{"compound": "olivine-type Mg2SiS4", "system": "Sm on Mg's site, site 4c at 0.23 0.25 0.49", "method": "r2SCAN with HSE06 band edges", "number of unpaired non-4f electrons (q = +1)": 0.00, "number of unpaired non-4f electrons (q = 0)": 1, "number of unpaired non-4f electrons (q = -1)": 0.00}
{"compound": "monoclinic Fe₃Ni", "space_group": "P2/m, No. 10", "method": "r²SCAN", "ħω_p (intraband, unscreened) [eV]": 6.70, "lowest bare plasma energy over all polarisations [eV]": 6.39, "position of the lowest plasmon resonance [eV]": 7.06, "localised surface plasmon Q factor (−ε_1/ε_2) for 633 nm light": 0.29, "solar-weighted absorptance of an optically thick sample [%]": 35, "luminous transmittance of a 10 nm thick film [%]": 24}
{"compound": "(100)-oriented orthorhombic CsBeAsO₄ surface", "space_group": "Pna2₁, No. 33", "system": "half a plane of Cs₂O₂ termination above BeAs, 2 O, O, O, 2 O, BeAs and Cs₂O₂, from the bulk band edges", "method": "r²SCAN", "surface ionization energy [eV]": 5.83}
{"compound": "trigonal Rb₃BiPu₂O₉", "space_group": "P3m1, No. 156", "method": "r2SCAN shifted to the HSE06 gap", "calculated energy difference ΔE (absorption onset minus band gap) [eV]": 0.26, "energy at which direct absorption first reaches 10 per micrometre [eV]": 2.69, "direct contribution to the absorption coefficient at 589 nm [per μm]": 0.00, "ideal PCE at 0.5 μm absorber thickness (direct transitions only) [%]": 11.7}
{"compound": "RbK2NaH4", "space_group": "Cmcm", "method": "r²SCAN", "formation energy relative to the convex hull [meV atom⁻¹]": 33, "cohesive energy (E_coh) [eV atom⁻¹]": 1.86, "ρ_calc [g cm⁻³]": 1.75}
{"compound": "tetragonal Sr₂NiSbN", "space_group": "P4/mmm, No. 123", "method": "r²SCAN", "absorptive part of the interband relative permittivity at 3 eV": 8.0, "absorptive part of the interband relative permittivity at 5 eV": 5.6}
{"compound": "hexagonal TaB₂(101̄1) on top of cubic LaZn(110)", "method": "r2SCAN+rVV10", "ideal work of separation [J/m²]": 2.54, "shortest interfacial contact distance [Å]": 2.26, "contact potential across the interface [eV]": 1.42}
{"compound": "(100)-oriented orthorhombic HoMnSi surface", "space_group": "Pnma, No. 62", "system": "Ho termination above Mn", "method": "r²SCAN", "shift of the outer Ho atoms toward the vacuum, relative to the slab midplane [Å]": -0.18}